Calculated properties

DFT-HSE06 predicts that C5H5O4Cl (P-1) has a theoretical band gap of 4.7 eV.

DFT-HSE06 gives a (101) slab of tetragonal Al₅MgSc₄ (P4/mmm) (film thickness 9.3 Å) a work function of 3.7 eV.